Cu2CrBr6 (space group C2/c)
functional: r2SCAN+U+rVV10
net spin moment: 0.22 μB per atom

RbPb₃Br₇ (space group C2/m)
functional: r2SCAN+rVV10
electron mass 6° off the [101] direction: 0.26 m0
electron effective mass m_e* along the b direction: 0.37 m0
electron mass 21° off the [101̄] direction: 2.5 m0